DFT results

Y4RhZn3 in P4/mmm / r2SCAN meta-GGA / elastic constant (C11): 118 GPa / elastic constant (C12): 57.2 GPa / elastic constant (C13): 54.9 GPa / elastic constant (C33): 104 GPa / elastic constant (C44): 40.5 GPa / elastic constant (C66): 47.3 GPa
orthorhombic FeIn₂O₇Sb in Imma, #74 / r²SCAN+U shifted to the HSE06 gap / refractive index at 589 nm (along a): 2.20 / refractive index at 589 nm (along b): 2.18 / refractive index at 589 nm (along c): 2.18
SrCaCuO3 in C2/m / r2SCAN meta-GGA / elastic constant (C46): 13.4 GPa
monoclinic AuBiPd₄ in C2/m, #12 / r2SCAN meta-GGA / interband ε2 (3 eV): 11 / interband ε2 (5 eV): 6.6
tetragonal GaRh₄SnZn₂ in P4/mmm, #123 / r2SCAN meta-GGA / plasma frequency: 4.83 eV / rms Fermi velocity: 9.11 ×10⁵ m/s / resistivity times mean free path: 21.4 ×10⁻¹⁶ Ω m² / lowest plasma frequency: 4.70 eV / highest plasma frequency: 4.90 eV / resistivity times mean free path along best axis: 20.9 ×10⁻¹⁶ Ω m²
orthorhombic F₄FeK in Pnma, #62 / r²SCAN+U shifted to the HSE06 gap / onset of direct absorption at 1 per μm: 4.97 eV / theoretical onset above band gap: 0.03 eV / onset of direct absorption at 10 per μm: 5.81 eV / direct absorption at 589 nm: 0.00 per μm / efficiency of an ideal solar cell 0.5 μm thick by direct absorption: 0.0 %
tetragonal AgInTe₄Zn₂ in I-42m, #121, free carriers (electrons) / r²SCAN+SOC / Seebeck coefficient at 600 K (doping 1e+18 per cm³): -288 μV/K / Seebeck coefficient at 600 K (doping 1e+19 per cm³): -123 μV/K / Seebeck coefficient at 600 K (doping 1e+20 per cm³): -63 μV/K
NiSeO4 in C2/c / r²SCAN+U / mean Bader charge (Ni): 1.42 e / mean Bader charge (Se): 2.96 e / mean Bader charge (O): -1.10 e
tetragonal Ca₂InSn in P4/mmm, #123 / r2SCAN meta-GGA / field gradient's asymmetry (Sn): 0.00
orthorhombic Ba₄Cd₃Li₂P₆ in Cmcm, #63 / r²SCAN+rVV10 / elastic constant (C11): 105 GPa / elastic constant (C12): 32.8 GPa / elastic constant (C13): 28.9 GPa / elastic constant (C22): 91.3 GPa / elastic constant (C23): 22.6 GPa / elastic constant (C33): 98.2 GPa
monoclinic LiS₃SbSr in P2₁/c, #14 / r2SCAN meta-GGA / bulk modulus: 31 GPa
rhombohedral LaNbO₆Sn₂ in R-3, #148 / r2SCAN meta-GGA / hole mass (harmonic mean over directions): 0.690 m_e